Task: estimate the r2SCAN result for the La-Rh-Sn compound LaRh$_2$Sn$_2$ (space group I4/mmm).
Answer: λ at the reflectance dip 460 nm and R$_{min}$ at the reflectivity dip 38 %

Task: estimate the HSE06+D3 result for ZrSSe (space group P2$_1$/m) ((100) biaxial strain, ε = +0.75%).
Answer: calculated band gap 1.43 eV
Experiment gives ZrSSe (P-3m1) a band gap of 1.46 eV (single crystal, n-type, approximate).

Task: estimate the r²SCAN+U result for the iron osmium oxide FeOsO$_4$ (space group I4$_1$md) (at a temperature of 600 K).
Answer: wavenumber below which vibrational modes carry 50% of the heat current 74 cm^-1 and wavenumber below which vibrational modes carry 90% of the heat current 186 cm^-1

Q: What does r2SCAN give for La2Pd5Zn4 (space group Fmmm)?
A: The CIE L* is 79, the a* coordinate in CIELAB color space is 0.00, the CIELAB b* is 3 and the C* value in CIELAB color space is 3.

Q: What does r²SCAN+rVV10 give for the calcium telluride Ca$_5$Te$_3$ (space group I4/mmm)?
A: The density is 3.35 g/cm3, the ΔE vs. competing phases is 93 meV atom⁻¹, the cohesive energy E$_c$ is 3.68 eV atom⁻¹ and the density of states at the Fermi level is 0.28 per eV per atom.

Task: estimate the r²SCAN+rVV10 result for Ag2BeSnTe4 (space group I-4).
Answer: density 5.95 g/cm3, ΔE vs. competing phases 23 meV atom⁻¹ and cohesive energy E$_c$ 3.18 eV atom⁻¹

Task: estimate the r2SCAN result for ScIr6Si4 (space group P-6m2).
Answer: absorption cross section per unit volume of a small sphere in water from 400 to 700 nm 12 μm²/μm³ and absorption cross section per unit volume of a small sphere in water from 700 to 1350 nm 4.4 μm²/μm³

Q: What does r2SCAN give for the gold silver germanide Au$_2$AgGe (space group Fm$\bar{3}$m)?
A: The Au 5d PDOS at E$_F$ (states/eV/Au atom) is 0.049, the Ag 4d PDOS at E$_F$ (states/eV/Ag atom) is 0.035, the Ge 4s PDOS at E$_F$ (states/eV/Ge atom) is 0.007 and the Ge 4p PDOS at E$_F$ (states/eV/Ge atom) is 0.32.

Q: What does r2SCAN give for ScIr2In (space group P4/mmm)?
A: The (1/ρ)(dρ/dT) at 300 K is 0.35 % per K, the resistivity ρ at T = 77 K is 1.9 μΩ-cm, the resistivity of a 8 nm nanowire along the most favorable of the three axes at 300 K is 20 μΩ-cm, the electronic mean free path λ at T = 300 K weighted by contribution to the current is 33 nm, the Drude scattering time τ at 300 K is 43 fs and the electronic heat conductivity λ$_e$ at 300 K by the Wiedemann–Franz–Lorenz law is 71 W/(m·K).

Q: What does r2SCAN give for C$_{20}$H$_{20}$Br$_4$O$_8$ (space group P$\bar{1}$)?
A: The r2SCAN band gap without spin-orbit coupling is 1.67 eV.

Q: What does r2SCAN give for the yttrium copper molybdenum oxide YCuMo$_2$O$_8$ (space group P1)?
A: The E above hull is 29 meV atom⁻¹, the cohesive energy E$_c$ is 5.82 eV atom⁻¹ and the density is 5.16 g/cm3.

Task: estimate the r2SCAN result for the lanthanum copper germanide La$_4$Cu$_3$Ge (space group Pmm2) ((001) biaxial strain, ε = +1.6%).
Answer: calculated band gap 0.00 eV

Q: What does r²SCAN+rVV10 with HSE06 band edges give for F-43m AlSb(111)A on R-3m Sb2Te3(0001), fit 2?
A: The ΔE$_v$ (AlSb relative to Sb$_2$Te$_3$) is 0.477 eV and the ΔE$_c$ (AlSb relative to Sb$_2$Te$_3$) is 1.82 eV.

Q: What does r2SCAN give for RbLiZnS2 (space group I-4m2)?
A: The minimum Li–S interatomic distance is 2.39 Å, the minimum Zn–S interatomic distance is 2.39 Å and the minimum Rb–S interatomic distance is 3.50 Å.

Task: estimate the SevenNet-0 (machine-learned potential) result for Ga$_5$Al$_3$N$_4$P$_4$ (space group R3m).
Answer: G$_H$ 40.36 GPa, Young's modulus E in the Hill approximation 106.8 GPa, second-order elastic constant C$_{11}$ 134.9 GPa, second-order elastic constant C$_{12}$ 62.27 GPa, second-order elastic constant C$_{13}$ 77.80 GPa and second-order elastic constant C$_{33}$ 238.7 GPa

Q: What does r²SCAN+rVV10 give for C6H14O6 (space group P21)?
A: The average atomic basin volume of carbon from Bader analysis is 6.4 Å3, the average atomic basin volume of hydrogen from Bader analysis is 4.3 Å3 and the average atomic basin volume of oxygen from Bader analysis is 15.1 Å3.

Task: estimate the r²SCAN+rVV10 result for Np$_2$OCl$_8$ (space group Immm).
Answer: E above hull 74 meV atom⁻¹, cohesive energy E$_c$ 4.10 eV atom⁻¹, density 3.70 g/cm3 and E$_{form}$ (SOC) -2.011 eV atom⁻¹

Q: What does PET-MAD-S 1.6 (machine-learned potential) give for the Au-Sn compound Au$_7$Sn (space group Fm$\bar{3}$m)?
A: The lowest zone-centre optic mode frequency (negative when imaginary) is 47.08 cm^-1.

Task: estimate the r2SCAN result for the lithium mercury indium fluoride Li$_2$HgInF$_8$ (space group I$\bar{4}$m2).
Answer: magnetic moment 0.00 μB/atom

Q: What does HSE06 + SOC give for AsTeSe$_2$ (space group P1)?
A: The S (undoped, highest-σ direction, 900 K) is -587 uV/K, the Seebeck coefficient α without doping (second most conductive axis, T = 900 K) is 380 uV/K and the undoped Seebeck coefficient along the third-best conducting direction at 900 K is 264 uV/K.

Q: What does r²SCAN+rVV10 give for C$_{12}$H$_{16}$CoN$_2$O$_8$ (space group Imm2)?
A: The axial strain ε$_a$ (%) at a volume strain of 1% is 0.31, the percentage b-axis strain at 1% volumetric strain is 0.61 and the percent change in lattice parameter c per 1% change in volume is 0.08.

Q: What does HSE06 give for the (1 0 0) facet of calcium palladium platinum germanide CaPdPtGe$_2$ (space group I$\bar{4}$m2) (4.3 Å thick layer)?
A: The work function Φ is 3.95 eV.

Task: estimate the HSE06 result for the (Ge$_{\mathrm{Si}}$ + Se$_{\mathrm{Si}}$) complex in Si.
Answer: binding energy (positive means attraction) for Ge$_{\mathrm{Si}}^{×}$ + Se$_{\mathrm{Si}}^{••}$ ⇌ (Ge$_{\mathrm{Si}}$–Se$_{\mathrm{Si}}$)$^{••}$ 0.09 eV, binding energy (positive means attraction) for Ge$_{\mathrm{Si}}^{×}$ + Se$_{\mathrm{Si}}^{•}$ ⇌ (Ge$_{\mathrm{Si}}$–Se$_{\mathrm{Si}}$)$^{•}$ 0.06 eV and binding energy (positive means attraction) for Ge$_{\mathrm{Si}}^{×}$ + Se$_{\mathrm{Si}}^{×}$ ⇌ (Ge$_{\mathrm{Si}}$–Se$_{\mathrm{Si}}$)$^{×}$ 0.05 eV

Task: estimate the r2SCAN result for Fe$_{62}$B$_{17}$Co$_{14}$Ni$_7$ metallic glass (remark: a learned potential made the glass; this method failed its lab check).
Answer: lattice thermal conductivity κ$_L$ at 300 K 0.95 W/(m·K)